crystal	space group	method	C_p(300 K) [J/(mol K)]	specific heat capacity at 300 K [J g⁻¹ K⁻¹]	C_el [J/(mol K)]
antiperovskite Mn3PdN	Pm-3m	r2SCAN meta-GGA	112.5	0.394	1.5
gamma-Nb₄N₃	I4/mmm, tetragonal	r2SCAN meta-GGA	142.8	0.345	2.1
D03 Fe₃Co	Fm-3m, cubic	r2SCAN meta-GGA	92.4	0.408	1.2
half-Heusler MgPdSb	F-43m, cubic	r2SCAN meta-GGA	73.8	0.292	0.9